{"compound": "Ba2Cu4InGe3", "space_group": "P-4m2", "method": "r2SCAN", "field gradient Vzz (Ba) [×10²¹ V/m²]": 3.45, "field gradient's asymmetry (Ba)": 0.62, "quadrupole coupling size (Ba) [MHz]": 19.7, "highest NQR line (Ba) [MHz]": 10.5, "field gradient Vzz (In) [×10²¹ V/m²]": -9.83, "field gradient's asymmetry (In)": 0.00}
{"compound": "chalcopyrite AlCuS2", "space_group": "I-42d, tetragonal", "system": "Cu-site Gd, at the defect's most favorable μ limit", "method": "r2SCAN with HSE06 band edges", "formation energy with Fermi level in mid gap [eV]": 3.24}
{"compound": "ordered Mg0.5Cd0.5S", "space_group": "P-4m2, tetragonal", "method": "Boltzmann equation in r2SCAN", "share of the lattice thermal conductivity that is tunnelling between modes at 300 K by the Boltzmann equation in r2SCAN [%]": 0.83, "ratio of the best direction's lattice thermal conductivity to the worst's at 300 K by the Boltzmann equation in r2SCAN": 1.35, "lattice thermal conductivity in its worst direction at 300 K by the Boltzmann equation in r2SCAN [W/(m K)]": 9.76, "mean width of the phonons, as a share of their frequency, at 300 K by the Boltzmann equation in r2SCAN [%]": 1.35, "mean lattice thermal conductivity at 300 K by the Boltzmann equation in r2SCAN [W/(m K)]": 12.01, "mean lattice thermal conductivity in r2SCAN at 300 K in grains of 20 nm [W/(m K)]": 3.3}
{"compound": "Br2Cl2Os", "space_group": "Cmmm, orthorhombic", "method": "r2SCAN+rVV10", "Neel temperature [K]": 37, "mean field temperature [K]": 50, "Curie Weiss temperature [K]": -95, "magnon bandwidth [meV]": 19, "fastest magnon speed [km/s]": 12}
{"compound": "La4SiSb2", "space_group": "I-42d", "method": "r2SCAN+rVV10", "remark": "metallic, and in good metals electrons carry most of the heat", "bulk over shear modulus": 1.74, "longitudinal sound speed [km/s]": 3.79, "transverse sound speed [km/s]": 2.16, "mean sound speed [km/s]": 2.41, "Debye temperature [K]": 227, "minimum lattice thermal conductivity [W/(m K)]": 0.46}
{"compound": "Cl8CrLi6", "space_group": "I4/mmm, tetragonal", "method": "HSE06", "theoretical least direct gap [eV]": 3.06}
{"compound": "BiBr6CsPb", "space_group": "P312, trigonal", "system": "in the unit cell of CsPbBiCl6", "method": "HSE06", "theoretical band gap [eV]": 3.8}
{"compound": "Cs2H6InK", "space_group": "Fm-3m, cubic", "method": "r2SCAN", "mean Bader charge (Cs) [e]": 0.78, "mean Bader charge (K) [e]": 0.78, "mean Bader charge (In) [e]": 1.22, "mean Bader charge (H) [e]": -0.59}